Sr2Mg4AlSn3 [P-4m2] by DFT (r2SCAN) => conventional cell volume 271.2 Å³, number of formula units Z 1
Co9Ga8Sb2 [P-1] by DFT (r2SCAN) => conventional cell volume 245.1 Å³, number of formula units Z 1
AgZnSH [R-3m] by optB88-vdW => conventional cell volume (hexagonal axes) 377.5 Å³, number of formula units Z 6
InGaAlN3 [P2_1] by DFT (PBEsol) => conventional cell volume (12 atoms) 146.7 Å³, volume per atom 12.23 Å³
Sr3Si2As4 [C2/c] by DFT (r2SCAN) => conventional cell volume 976.3 Å³, number of atoms in the cell 36
ordered W0.5Mo0.5PBr [P3m1] by r2SCAN+D3(BJ) => conventional cell volume 114.4 Å³, number of atoms in the cell 6
Pt4Au3Sn [I4/mmm] by hybrid DFT (HSE06) => conventional cell volume (16 atoms) 265.0 Å³, volume per atom 16.56 Å³
Li2ThWN4 [Pc] by DFT (r2SCAN) => conventional cell volume 229.0 Å³, number of atoms in the cell 16
FeNi2 [P2/m] by PET-OMat-S (machine-learned potential) => conventional cell volume 66.46 Å³, number of formula units Z 2
BaAu2 [P6/mmm] by DFT (r2SCAN) => conventional cell volume 85.20 Å³, number of atoms in the cell 3, volume per atom 28.40 Å³
GaAl3Sb4 [I-42m] by PET-OMat-S (machine-learned potential) => conventional cell volume 483.1 Å³, number of atoms in the cell 16
Si2C [Imm2] by DFT (PBE) => conventional cell volume 157.6 Å³, number of formula units Z 4
HfTe [I4_1md] by DFT (PBEsol) => conventional cell volume 184.7 Å³, number of formula units Z 4
Hf3Ru [Immm] by DFT (r2SCAN) => conventional cell volume 155.5 Å³, number of atoms in the cell 8
LaYRu4 [F-43m] by DFT (r2SCAN) => conventional cell volume (24 atoms) 439.7 Å³, volume per atom 18.32 Å³
Ti4AgC2Sb [P-6m2] by vdW-DF-cx => conventional cell volume 114.1 Å³, number of atoms in the cell 8
Y2WN2 [P4/nmm] by DFT (r2SCAN) => conventional cell volume (10 atoms) 149.8 Å³, volume per atom 14.98 Å³
NiFe2SiO6 [Cmcm] by r2SCAN+U => conventional cell volume 815.2 Å³, number of formula units Z 8
NaFe2F6 [P2] by r2SCAN+U => conventional cell volume 222.8 Å³, number of atoms in the cell 18
Zr3Pd4As4 [I-42m] by hybrid DFT (HSE06) => conventional cell volume (22 atoms) 441.2 Å³, volume per atom 20.05 Å³
Al3BP4 [P-43m] by CHGNet 0.3.0 (machine-learned potential) => conventional cell volume 148.4 Å³, number of atoms in the cell 8
ordered Sn0.5Ge0.5Se0.5Te0.5 [R3m] by DFT (r2SCAN) => conventional cell volume (hexagonal axes) 337.9 Å³, number of atoms in the cell 12
K2HfBr5I [I4mm] by rev-vdW-DF2 => conventional cell volume (18 atoms) 607.7 Å³
D88 Zr5Si3 by DFT (r2SCAN) => conventional cell volume (16 atoms) 308.2 Å³
Ta5Co [Cmmm] by HSEsol => conventional cell volume 199.4 Å³, number of formula units Z 2
Ca2ScTaO6 [P4/mmm] by hybrid DFT (HSE06) => conventional cell volume (10 atoms) 128.9 Å³
PtSTe [P-6m2] by DFT (LDA) => conventional cell volume (6 atoms) 120.7 Å³
NaAgIn4Pb [P4/nmm] by r2SCAN+rVV10 => conventional cell volume (Z = 2) 350.4 Å³, volume per atom 25.03 Å³
ZrB [Pnma] by MS-B86bl => conventional cell volume 108.6 Å³, number of formula units Z 4, volume per atom 13.57 Å³
Ti3Mo4 [R3m] by MACE-MPA-0 (machine-learned potential) => conventional cell volume (hexagonal axes) 334.7 Å³, number of atoms in the cell 21
C10H13ClN6O3 [P-1] by r2SCAN+rVV10 => conventional cell volume 606.5 Å³, number of formula units Z 2, volume per atom 9.190 Å³
Ruddlesden-Popper Rb3Cd2Cl7 by DFT (PBEsol) => conventional cell volume (24 atoms) 703.5 Å³